{"compound": "Ta₂NbW₃Mo₆", "space_group": "Immm, orthorhombic", "method": "DFT-PBEsol", "volume of the conventional unit cell [Å³]": 380.8, "number of atoms in the cell": 24, "volume per atom [Å³]": 15.87}
{"compound": "MgV₄AlC₂", "space_group": "P6̄m2, hexagonal", "method": "r2SCAN+SOC", "conventional cell volume [Å³]": 100.1, "number of formula units Z": 1, "volume per atom [Å³]": 12.51}
{"compound": "SrPuO₄", "space_group": "C2/m, monoclinic", "method": "r2SCAN+U", "cell volume V (Z = 2) [Å³]": 163.8}
{"compound": "KCO₂", "space_group": "C2/m, monoclinic", "method": "DFT-PBEsol", "volume of the conventional unit cell [Å³]": 241.0, "number of formula units Z": 4}
{"compound": "Y4FeGa6Ge6", "space_group": "Im-3m", "method": "DFT-PBE", "unit-cell volume [Å³]": 640.9, "number of atoms in the cell": 34, "volume per atom [Å³]": 18.85}
{"compound": "KPd3Hg2", "space_group": "P6/mmm", "method": "DFT-r2SCAN", "unit-cell volume [Å³]": 127.1, "number of formula units Z": 1}
{"compound": "PbZnSSe", "space_group": "Pmm2", "method": "PET-OMAD-S (machine-learned potential)", "unit-cell volume [Å³]": 100.1, "number of atoms in the cell": 4}
{"compound": "CrPd₈Pt₂", "space_group": "C2/m, monoclinic", "method": "DFT-r2SCAN", "conventional cell volume [Å³]": 327.4, "number of formula units Z": 2}